## β-K2SO4-type Cs2SeO4 (Pnma)
DFT-r2SCAN results
rms displacement at 298 K (Cs, a): 0.147 Å
rms displacement at 298 K (Cs, b): 0.152 Å
rms displacement at 298 K (Cs, c): 0.149 Å
rms displacement at 298 K (Se, a): 0.120 Å
rms displacement at 298 K (Se, b): 0.125 Å
rms displacement at 298 K (Se, c): 0.120 Å

## Sr$_{5}$Zn$_{2}$Bi (#140)
DFT-r2SCAN results
log moment slope with log volume: 0.02
hydrostatic bulk modulus: 24.6 GPa

## NaLiSn$_{2}$S$_{4}$ (#42)
DFT-r2SCAN results
width of hyperbolic range: 1.36 eV
mean interband ε2 from 800 to 2500 nm: 1.9

## SiAs$_{2}$S$_{5}$ (#2)
r2SCAN+rVV10 results
calculated least direct gap: 2.21 eV

## CaGaO(BO$_{3}$) (#37), electrons in the conduction band
r2SCAN with spin–orbit coupling results
highest power factor over relaxation time (300 K): 3.0 ×10¹⁰ W/(m K² s)
highest power factor over relaxation time (600 K): 8.3 ×10¹⁰ W/(m K² s)
highest power factor over relaxation time (900 K): 15 ×10¹⁰ W/(m K² s)

## NaHgAs (#70)
r2SCAN+rVV10 results
formation energy: -0.32 eV per atom

## CuAuAl2Te4 (I-4), at 300 K
r2SCAN+rVV10 results
frequency below which heat is carried (50%): 19 cm-1
frequency below which heat is carried (90%): 83 cm-1

## ZnBe3Se4 (P-43m), F on Se's site, in the growth that favours it most
r2SCAN with HSE06 band edges results
formation energy with Fermi level in mid gap: 2.25 eV